We ran DFT (r2SCAN) on Ba2As3P3 in No. 8 and found that its unit-cell volume (16 atoms) is 427.8 Å³.